When Cl–Si(O)–S–Si–OH dimers at +1.5% strain is calculated with PBE, the strain and steric energy is 0.92 eV per dimer and the ionization energy is 5.80 eV.